La3 Se6 Y1 [R-3] was studied in r2SCAN+rVV10, where its energy above hull equals 79 meV/atom, its cohesive energy equals 5.57 eV/atom and its density equals 5.03 g/cm³.

Within r2SCAN, Cu3 Fe1 [R-3m] is found to have a site moments (Fe) of 2.92 μB.

Co1 Mn1 Si2 [P4/mmm] was studied in r2SCAN, where its magnetisation equals 0.038 T and its spin polarisation at Fermi level equals 22 %.

Ca1 O6 Pd1 Pt2 [Cmmm] was studied in GW (G0W0 from r2SCAN), where its calculated least direct gap equals 1.46 eV, its quasiparticle weight at valence top equals 0.72, its quasiparticle weight at conduction bottom equals 0.73, its calculated band gap with spin-orbit coupling equals 1.47 eV and its calculated least direct gap with spin-orbit coupling equals 1.47 eV.

Within r2SCAN, Al3 Y2 [Fdd2] is found to have a magnetisation of 0.018 T and a spin polarisation at Fermi level of 13 %.

Mg2 Sn1 Sr1 [P4/nmm] was studied in r2SCAN, where its plasma frequency equals 3.18 eV, its rms Fermi velocity equals 7.26 ×10⁵ m/s, its resistivity times mean free path equals 38.0 ×10⁻¹⁶ Ω m², its lowest plasma frequency equals 0.86 eV, its highest plasma frequency equals 3.85 eV and its resistivity times mean free path along best axis equals 26.0 ×10⁻¹⁶ Ω m².

Cr3BO6 [Pnma] was studied in r2SCAN+U, where its mean Bader charge (Cr) equals 1.88 e, its mean Bader charge (B) equals 2.42 e and its mean Bader charge (O) equals -1.34 e.

Within r2SCAN+rVV10, Au1 Ge1 Te3 Y1 [P21/m] (remark: elastically unstable) is found to have an elastic constant (C44) of 24.1 GPa, an elastic constant (C55) of 15.3 GPa, an elastic constant (C66) of -9.8 GPa, an elastic constant (C15) of 0.1 GPa, an elastic constant (C25) of -4.7 GPa and an elastic constant (C35) of 1.7 GPa.

Within r2SCAN, Ca2Au3Zn [Pmm2] is found to have a states at the Fermi level per eV per atom of its element (Ca 3d) of 0.40, a states at the Fermi level per eV per atom of its element (Au 5d) of 0.049 and a states at the Fermi level per eV per atom of its element (Zn 3d) of 0.005.

a (110)-oriented Co1 Fe3 surface [P4/mmm] was studied in r2SCAN, where its surface energy equals 2.79 J/m².

Hf1 Zn3 Zr1 [Cmcm] was studied in r2SCAN, where its plasma frequency equals 3.67 eV, its rms Fermi velocity equals 3.58 ×10⁵ m/s, its resistivity times mean free path equals 14.0 ×10⁻¹⁶ Ω m², its lowest plasma frequency equals 2.32 eV, its highest plasma frequency equals 4.66 eV and its resistivity times mean free path along best axis equals 9.74 ×10⁻¹⁶ Ω m².

Within r2SCAN+rVV10 shifted to the HSE06 gap, MnTc2O8 [C2/m] is found to have a refractive index at 589 nm (at 17° from c) of 2.30, a refractive index at 589 nm (along b) of 2.42 and a refractive index at 589 nm (at 19° from a) of 2.70.

As1 Cd2 P3 Si2 [C2] was studied in GW (G0W0 from r2SCAN), where its calculated band gap equals 2.03 eV.

Within EAM (force field), Mo5 Ti3 [Cmmm] is found to have a volume of 16.2 Å³ per atom.

ilmenite-type CdGeO3 was studied in r2SCAN, where its formation energy equals -1.63 eV per atom.

Ru4 Ti3 V1 [Pmmm] was studied in r2SCAN (remark: metallic, and in good metals electrons carry most of the heat), where its bulk over shear modulus equals 2.04, its longitudinal sound speed equals 6.62 km/s, its transverse sound speed equals 3.60 km/s, its mean sound speed equals 4.02 km/s, its Debye temperature equals 495 K and its minimum lattice thermal conductivity equals 1.3 W/(m K).

altaite (PbTe) was studied in HSE06 with spin-orbit coupling where it matters, at 300 K, where its density-of-states mass of the electrons in HSE06 equals 0.14 mₑ.

Bi2 Se5 Sr2 [P-3m1] was studied in r2SCAN+rVV10, where its elastic constant (C11) equals 83.0 GPa, its elastic constant (C12) equals 23.3 GPa, its elastic constant (C13) equals 23.9 GPa, its elastic constant (C33) equals 46.0 GPa, its elastic constant (C44) equals 25.6 GPa and its elastic constant (C14) equals -11.9 GPa.

cubic HfO2 [Fm-3m] was studied in PBEsol, where its lowest optical phonon at the zone centre (negative if imaginary) equals 248.2 cm⁻¹.

Mg on In's site in Ag2In2TeSe3 [C2] (in the growth that favours it most) was studied in r2SCAN+rVV10 with HSE06 band edges, where its formation energy with Fermi level at valence band top (charge 0) equals 1.20 eV and its formation energy with Fermi level at valence band top (charge -1) equals 1.25 eV.

Within r2SCAN, Ca4In2N [I41/amd] is found to have an elastic constant (C11) of 90.6 GPa, an elastic constant (C12) of 30.4 GPa, an elastic constant (C13) of 28.4 GPa, an elastic constant (C33) of 76.5 GPa, an elastic constant (C44) of 42.8 GPa and an elastic constant (C66) of 43.4 GPa.

Within r2SCAN+U, Cr4 Cu3 Mg1 O12 [Im-3] (remark: metallic, and in good metals electrons carry most of the heat) is found to have a bulk over shear modulus of 2.09, a longitudinal sound speed of 8.25 km/s, a transverse sound speed of 4.46 km/s, a mean sound speed of 4.98 km/s, a Debye temperature of 704 K and a minimum lattice thermal conductivity of 2.2 W/(m K).

B2 Co1 Ta2 [P4/mbm] was studied in r2SCAN, where its mean Bader charge (Ta) equals 1.40 e, its mean Bader charge (Co) equals -0.25 e and its mean Bader charge (B) equals -1.27 e.

Au1 Bi2 [Pa-3] was studied in r2SCAN+rVV10, where its wavelength (dip in reflectance) equals 510 nm and its reflectance (dip in reflectance) equals 63 %.

Yttrium incorporated on the lanthanum sublattice in A-type La2O3 was studied in PBE0, where its transition level above valence band (+1/0) equals 0.80 eV.

Within r2SCAN, Mo2 O3 [P21/m] is found to have a net magnetic moment of 0.00 μB per atom.

Within r2SCAN, B2 Co2 Th1 [I4/mmm] is found to have a formation energy of -0.48 eV per atom.

Within r2SCAN, a (100)-oriented Fe1 Ni2 Pt2 surface [P4/m] is found to have a surface energy of 2.19 J/m².

VIrPtZn [P4mm] was studied in r2SCAN + spin-orbit coupling, where its orbital moments (spins along c, V) equals 0.053 μB, its orbital moments (spins along c, Pt) equals 0.009 μB and its orbital moments (spins along a, Pt) equals 0.012 μB.

Within r2SCAN, a neutral magnesium vacancy in Cu16 Mg6 Si7 [Fm-3m] (at the Mg-rich extreme) is found to have a unrelaxed formation energy of 1.51 eV and a change of net moment of 0.0 μB.

C14H11N3O5 [P-1] was studied in r2SCAN+rVV10, where its electron mass (at 14° from [110]) equals 3.8 m_e and its electron mass (at 18° from [1−10]) equals 14 m_e.

Within r2SCAN, Fe1 Ru3 [Pmmn] is found to have a plasma frequency of 4.06 eV, a rms Fermi velocity of 3.24 ×10⁵ m/s, a resistivity times mean free path of 10.4 ×10⁻¹⁶ Ω m², a lowest plasma frequency of 3.26 eV, a highest plasma frequency of 4.63 eV and a resistivity times mean free path along best axis of 7.85 ×10⁻¹⁶ Ω m².